HSE06 run on TlCuPO4 [C2/c] finished: calculated Eg (direct) = 3.48 eV, calculated Eg (with SOC) = 3.42 eV
r2SCAN+rVV10 run on Pd2NiGe4(10-11) slab [R-3m], 9.9 Å film finished: work function Φ = 4.72 eV
r2SCAN run on NaCaBi(11-21) slab [P-62m] (remark: may be polar) finished: surface energy = 0.54 J/m²
r2SCAN run on Y3Mg4Cu4 [Immm] finished: unscreened Drude plasma energy = 4.14 eV, lowest of the three principal unscreened plasma energies = 3.67 eV, ħω of the lowest plasmon = 12.05 eV, −Re(ε)/Im(ε) at a wavelength of 633 nm = 0.60, opaque-surface solar absorptance α_sol = 31 %, visible transmittance T_vis at a film thickness of 10 nm = 31 %
r2SCAN+rVV10 run on 1L-bismuth oxychloride/1L-PtSeTe finished: binding energy Eb = 12.4 meV/Å^2, vdW gap width = 3.59 Å, interfacial dipole = -0.000442 eV
r2SCAN+rVV10 run on C10H18FN7STe [P-1] finished: number of 2p electrons per fluorine atom in filled states = 5.7, mean energy of the filled fluorine 2p states measured from the valence band edge = -2.59 eV
r2SCAN run on HfCoZnAl [F-43m] finished: free-carrier plasma frequency = 1.67 eV, root-mean-square Fermi velocity = 3.01 ×10⁵ m/s, bulk resistivity × electron mean free path = 59.5 ×10⁻¹⁶ Ω m²
r2SCAN run on Na2YCuF8 [P-1] finished: electron effective mass along an axis tilted 2 degrees from [110] = 6.7 m0
PET-OMat-S (machine-learned potential) run on PtSn4 [P3121] finished: GH = 19.55 GPa, E_Hill = 52.89 GPa, elastic stiffness coefficient c11 = 81.50 GPa, elastic stiffness coefficient c12 = 49.36 GPa, elastic stiffness coefficient c13 = 46.05 GPa, elastic stiffness coefficient c33 = 92.39 GPa
r2SCAN run on HfNbCoSi2 [C2/m], -3% biaxial strain in the (010) plane finished: cell volume per atom = 14.2 Å³ per atom
r2SCAN run on CuAlSeS [Cc] finished: C11 = 131 GPa, C12 = 39.2 GPa, C13 = 66.5 GPa, C22 = 131 GPa, C23 = 66.8 GPa, C33 = 111 GPa
r2SCAN+rVV10 run on Tl2YBiS4 [P2/m] finished: average Tl Bader charge = 0.61 e, average Y Bader charge = 2.02 e, average Bi Bader charge = 1.37 e, average S Bader charge = -1.15 e
MPB, on r2SCAN with the gap of HSE06 run on SiO2 [Ibam] finished: lower wavelength bound of a waveguide's anomalous-dispersion regime = 752 nm
r2SCAN run on NiRh4ZnIn2 [P4/mmm] finished: EFG tensor eigenvalue Vzz for Zn = -0.08 ×10²¹ V/m², EFG asymmetry parameter η at the Zn site = 0.00, Zn quadrupolar coupling constant CQ (absolute value) = 0.224 MHz, position of the highest-frequency peak in the zinc NQR spectrum = 0.067 MHz
r2SCAN run on Mg3Ge2 [P43212] finished: formation energy per atom = -0.13 eV atom⁻¹
PET-OMAD-S (machine-learned potential) run on WSe3 [Im-3] finished: formation energy per atom = -0.15 eV atom⁻¹
HSE06 + SOC run on SrRh2Ga2 [Fddd], n-type conduction finished: thermopower at 300 K for a doping level of 1e+18 cm⁻³ = -126 μV/K, thermopower at 300 K for a doping level of 1e+19 cm⁻³ = -271 μV/K, thermopower at 300 K for a doping level of 1e+20 cm⁻³ = -178 μV/K, thermopower at 300 K for a doping level of 1e+21 cm⁻³ = -83 μV/K
r2SCAN+D3(BJ) run on As4Se3 [R-3m], at 1.5 GPa finished: calculated energy band gap = 0.00 eV
r2SCAN run on CaNi3Al2 [P6/mmm], at 8 GPa finished: lowest zone-centre optic mode frequency (negative when imaginary) = 32.51 cm^-1
r2SCAN+D3(BJ) run on Pt5S4Se3Te3 [P3m1], neutral Te vacancy (V_Te) (site 2 of 3), 45-atom cell, from the pure elements finished: formation energy = 1.81 eV
r2SCAN run on ScMg3Ag [Pnma] finished: magnetisation μ0M = 0.051 T, spin polarization at EF = 9 %
r2SCAN run on Ag2Zn5 [R-3m] finished: ratio of absorption cross-section to particle volume for a small sphere suspended in water at wavelengths of 400 to 700 nm = 9.0 μm²/μm³, ratio of absorption cross-section to particle volume for a small sphere suspended in water at wavelengths of 700 to 1350 nm = 2.7 μm²/μm³
HSE06 run on Ga2AlN2P [Imm2], +1% biaxial strain in the (100) plane finished: maximum distance from Ga to its first-shell neighbors = 2.024 Å, out-of-plane strain ε⊥ for the (100) orientation = -0.479 %
r2SCAN run on Sc3CoC4 [Immm] finished: minimum C–C interatomic distance = 1.45 Å, dNN(Co–C) = 2.06 Å, dNN(Sc–C) = 2.36 Å